S2 Se1 (space group C2) / r²SCAN+rVV10 / mean Bader basin volume (Se): 29.0 Å³ / mean Bader basin volume (S): 26.0 Å³
intermetallic ZrRuNiZn (space group F4̄3m) / DFT-HSE06 / lowest optical phonon at the zone centre (negative if imaginary): 187.1 cm⁻¹
yttrium gold silicide YAuSi (space group P6₃/mmc), (101̄0)-oriented surface, top layer Au (out of AuSi), then Si (out of AuSi) and 2 Y / DFT-r2SCAN / work function: 4.1 eV
praseodymium dysprosium sulfide PrDyS₃ (space group Pnma) / DFT-r2SCAN / electron density of states mass: 0.39 m_e / effective density of conduction states at 300 K: 6.2e+18 per cm³ / distance to the next conduction band: 0.61 eV / hole mass: 0.97 m_e / hole density of states mass: 1.5 m_e / effective density of valence states at 300 K: 4.8e+19 per cm³
potassium strontium uranium selenide K₃Sr₂USe₆ (space group C2/m) / r²SCAN+rVV10 / largest spin moment within a sphere: 1.35 μB
Sr2Mg3Zn4 (space group Cmce) / DFT-r2SCAN / width of hyperbolic range: 0.00 eV / mean interband ε2 from 800 to 2500 nm: 51
thallium ruthenium chloride TlRuCl₆ (space group R3̄m) / r²SCAN+rVV10 / electron density of states mass: 9.9 m_e / effective density of conduction states at 300 K: 7.8e+20 per cm³ / distance to the next conduction band of its spin: 0.00 eV / hole mass: 1.7 m_e / hole density of states mass: 1.8 m_e / effective density of valence states at 300 K: 6e+19 per cm³
samarium molybdenum oxide Sm₂MoO₆ (space group C2/c), at a temperature of 600 K / DFT-r2SCAN / frequency below which heat is carried (50%): 52 cm-1 / frequency below which heat is carried (90%): 256 cm-1
hafnium gold silicide HfAuSi (space group Cmcm) / DFT-r2SCAN / permittivity at 633 nm (ε1): 6.4 / permittivity at 633 nm (ε2): 23
lead magnesium selenide PbMgSe₂ (space group R3m) / DFT-HSE06 / theoretical smallest direct gap: 2.531 eV
cesium rubidium strontium fluoride Cs₂RbSrF₅ (space group Immm) / r²SCAN+SOC / valence spin splitting: 0.00 meV / valence spin splitting coefficient α: 0.00 eV Å / conduction spin splitting: 0.00 meV / conduction spin splitting coefficient α: 0.00 eV Å
CmZrO₄ (space group R3̄m) / DFT-r2SCAN / mean Bader basin volume (Cm): 14.5 Å³ / mean Bader basin volume (Zr): 10.0 Å³ / mean Bader basin volume (O): 11.9 Å³
ordered CuIn₀.₅Al₀.₅O₂ (space group P2/m) / DFT-PBEsol / hole mass (harmonic mean over directions): 1.147 m_e / shear modulus (Hill average): 54.75 GPa / Young's modulus (Hill average): 147.0 GPa / Poisson's ratio (Hill average): 0.342 / longitudinal speed of sound in a polycrystal: 6.231 km/s
sodium dysprosium selenide NaDySe₂ (space group R3̄m), magnesium at the sodium position (Mg_Na), in the growth regime where the defect forms most readily / r²SCAN+rVV10 with HSE06 band edges / formation energy with Fermi level at valence band top (charge +1): -1.89 eV / formation energy with Fermi level at valence band top (charge 0): 0.68 eV
Al₄₀O₆₀ glass, silver at the aluminum position (Ag_Al), mean of the individual site values / DFT-HSE06 (remark: this method missed its lab check; a learned potential made the glass) / vertical level above valence band (charge 0 to -1): 3.40 eV / vertical level below conduction band (charge 0 to -1): 2.06 eV / vertical level above valence band (charge -1 to 0): 0.55 eV / vertical level below conduction band (charge -1 to 0): 4.87 eV / vertical level above valence band (charge -1 to -2): 4.36 eV / vertical level below conduction band (charge -1 to -2): 1.10 eV
Ge1 In2 Ni1 O6 (space group P1) / r²SCAN+U / energy above competing phases: 57 meV/atom
Al1 Ca1 O6 Sc1 Si1 (space group P2₁/c) / DFT-r2SCAN / mean phonon frequency (Ca): 206 cm-1 / mean phonon frequency (Sc): 301 cm-1 / mean phonon frequency (Al): 484 cm-1 / mean phonon frequency (Si): 587 cm-1 / mean phonon frequency (O): 486 cm-1
Na2DyPuO6 (space group R3) / DFT-r2SCAN / energy of formation: -2.7 eV per atom
AgAl (space group P21/m) / DFT-r2SCAN / interband ε2 (0.5 eV): 62 / interband ε2 (0.75 eV): 45 / interband ε2 (1 eV): 40 / interband ε2 (1.25 eV): 41 / interband ε2 (1.5 eV): 34 / interband ε2 (2 eV): 29
Cs2BaZnBi2 (space group Pmc21) / r²SCAN+rVV10 / states at Fermi level with spin-orbit coupling: 0.04 per eV per atom
Bi1 O8 P2 Y1 (space group I4̄m2) / DFT-r2SCAN / band gap's slope at 300 K (by vibrations at a fixed lattice): -0.96 meV/K / band gap's zero point shift (by vibrations at a fixed lattice): -562 meV / band gap's shift at 300 K (by vibrations at a fixed lattice): -725 meV
ordered Sr₀.₅Ca₀.₅PtGa₂ (space group Amm2) / DFT-PBEsol / elastic Debye temperature: 240.3 K
fransoletite (Ca₃Be₂(HPO₄)₂(PO₄)₂·4H₂O) / DFT-r2SCAN / electrons per atom (filled shells, H 1s): 0.4 / band centre from the valence band top (filled shells, H 1s): -6.79 eV / electrons per atom (filled shells, P 3p): 1.1 / band centre from the valence band top (filled shells, P 3p): -4.99 eV / electrons per atom (filled shells, O 2p): 5.1 / band centre from the valence band top (filled shells, O 2p): -2.92 eV
rubidium thallium fluoride Rb₃TlF₆ (space group I4/mmm) / DFT-r2SCAN / field gradient Vzz (Tl): 17.0 ×10²¹ V/m² / field gradient's asymmetry (Tl): 0.00
intermetallic CoNi₂Al₄ (space group R3̄m) / DFT-r2SCAN / energy of formation: -0.6 eV per atom
calcium rhodium antimonide CaRh₂Sb₂ (space group C2/m) / DFT-r2SCAN / electrons per atom (filled shells, Rh 4d): 8.6 / band centre from the Fermi level (filled shells, Rh 4d): -2.48 eV / electrons per atom (filled shells, Sb 5s): 1.6 / band centre from the Fermi level (filled shells, Sb 5s): -10.04 eV / electrons per atom (filled shells, Sb 5p): 3.5 / band centre from the Fermi level (filled shells, Sb 5p): -3.80 eV
intermetallic Ta₂RhAu (space group P4/mmm) / DFT-r2SCAN / interband ε2 (3 eV): 13 / interband ε2 (5 eV): 11
ordered Mg₀.₅Cd₀.₂₅Zn₀.₂₅Te (space group Pmm2), under +2.25% shear between [010] and [100] / evGW0@r²SCAN / theoretical smallest direct gap: 2.811 eV
Ba2In2O5 (space group Pmm2) / DFT-r2SCAN / mean Bader basin volume (Ba): 23.3 Å³ / mean Bader basin volume (In): 14.4 Å³ / mean Bader basin volume (O): 15.2 Å³
GdIn2O4 (space group P21/m) / DFT-r2SCAN / energy of formation: -2.4 eV per atom
As2 Ba1 O8 Pt1 (space group C2/m) / r²SCAN shifted to the HSE06 gap / refractive index at 589 nm (at 16° from a): 1.94 / refractive index at 589 nm (along b): 1.95 / refractive index at 589 nm (at 11° from c): 2.01
intermetallic NiCuIn₃ (space group P3m1), (011̄2)-oriented surface, ISPIN = 1 / r²SCAN+rVV10 / surface energy: 1.1 J/m²